Calculated properties

BiBO3 [P6322, #182] by HSE06+D3 → unit cell volume (10 atoms) 128.6 Å³
SrCaTe2O6 [P1, #1] by r2SCAN → unit cell volume 165.5 Å³, number of atoms in the cell 10, volume per atom 16.55 Å³
Cu3GaS4 [Pmn21] by r2SCAN → unit cell volume (16 atoms) 287.2 Å³, volume per atom 17.95 Å³
LiRb2AsF6 [Fm-3m, #225] by r2SCAN → unit cell volume (Z = 4) 583.3 Å³
Ti2Ca5N6 [C2/m, #12] by r2SCAN → unit cell volume 409.0 Å³, number of formula units Z 2, volume per atom 15.73 Å³
Pd2Ir5 [R-3m, #166] by r2SCAN → unit cell volume (hexagonal axes, 21 atoms) 301.6 Å³
NaCr3N [P-4m2, #115] by r2SCAN → unit cell volume 71.53 Å³, number of formula units Z 1
AlMn3Ca4O10 [Pm, #6] by r2SCAN+U → unit cell volume (36 atoms) 433.1 Å³, volume per atom 12.03 Å³
LaRu2In2B [P4/mmm] by HSE06 → unit cell volume 111.2 Å³, number of atoms in the cell 6
NbSrP2O8 [C2/m, #12] by HISS → unit cell volume (24 atoms) 327.0 Å³
CuAu2Ti [P4mm, #99] by PBEsol → unit cell volume 61.80 Å³, number of atoms in the cell 4, volume per atom 15.45 Å³
BaCsPS4 [P21/m, #11] by PBE → unit cell volume 448.6 Å³, number of formula units Z 2
GaIn2P2As [I-4m2, #119] by PET-MAD-S 1.6 (machine-learned potential) → unit cell volume 295.6 Å³, number of atoms in the cell 12
SrCO3 [C2/m, #12] by MS-PBEl → unit cell volume (20 atoms) 284.7 Å³
GaSc4S3 [Cmmm, #65] by r2SCAN → unit cell volume 296.8 Å³, number of formula units Z 2
Pb3CdS4 [C2/m] by r2SCAN → unit cell volume 400.9 Å³, number of formula units Z 2
BaAs3 [C2/m] by vdW-DF3-opt2 → unit cell volume (16 atoms) 440.3 Å³
CuAuCsBr3 [Ama2, #40] by PBE → unit cell volume 833.6 Å³, number of atoms in the cell 24
Ni5Mn [P4/mmm, #123] by r2SCAN → unit cell volume (6 atoms) 65.64 Å³
HfZrC2 [P4/mmm] by PBEsol → unit cell volume 49.89 Å³, number of formula units Z 1
TaN [P-62m] by PET-OMAD-S (machine-learned potential) → unit cell volume (Z = 3) 67.46 Å³
AlCuTe2 [Fdd2, #43] by r2SCAN → unit cell volume 876.6 Å³, number of atoms in the cell 32, volume per atom 27.39 Å³
NbTa3C3Si [Immm, #71] by PBE → unit cell volume 202.8 Å³, number of atoms in the cell 16, volume per atom 12.67 Å³
orthorhombic PdSe2 [Pbca, #61] by r2SCAN+rVV10 → unit cell volume 262.4 Å³, number of atoms in the cell 12
Ag2O3 [Fdd2, #43] by PBEsol → unit cell volume (40 atoms) 495.3 Å³
ordered CdS0.75Se0.25 [P-43m, #215] by PBE+D3 → unit cell volume (8 atoms) 208.2 Å³, volume per atom 26.02 Å³
diamond-cubic Ge [Fd-3m] by rev-vdW-DF2 → unit cell volume 187.7 Å³, number of atoms in the cell 8, volume per atom 23.46 Å³
ZnCd2MgO4 [Amm2, #38] by PBEsol → unit cell volume (16 atoms) 220.9 Å³, volume per atom 13.81 Å³
La8NiSn2 [C2/m] by r2SCAN → unit cell volume 686.6 Å³, number of atoms in the cell 22, volume per atom 31.21 Å³
NbZr2Si2 [P4/mbm, #127] by PET-OMAD-S (machine-learned potential) → unit cell volume 173.0 Å³, number of atoms in the cell 10, volume per atom 17.30 Å³
VSb3S6 [P21/m, #11] by r2SCAN+rVV10 → unit cell volume 934.0 Å³, number of formula units Z 4
GaIn2BSb2P2 [Pmm2, #25] by PET-OMAD-S (machine-learned potential) → unit cell volume 188.8 Å³, number of formula units Z 1